DFT results

- ZrTiAg (P4/nmm): r²SCAN volume dependence of the magnetic moment, ∂ln m/∂ln V 7.46, modulus of hydrostatic compression 108 GPa
- MgPb3SnS5 (11-20) surface (R3m), t_film = 8.1 Å: PBEsol (remark: doubtful: the cells may differ in a second way, such as a distortion that only some of them made, so their differences needn't come from the stated change) surface energy per unit area 0.33 J m-2
- Rb2CaCdAs2 (P-4m2): r2SCAN+rVV10 arsenic 4p occupation number per atom 4.8, centroid of the occupied As 4p PDOS (E_VBM = 0) -0.91 eV
- ZnN4H8Te (P21), (001) surface, ending in H over H (out of HTe), NH (out of N2H3), N, half a plane of H, NH2 (out of N2H3), H, Te (out of HTe) and Zn, from the bulk band edges: r2SCAN+rVV10 surface ionization energy 4.35 eV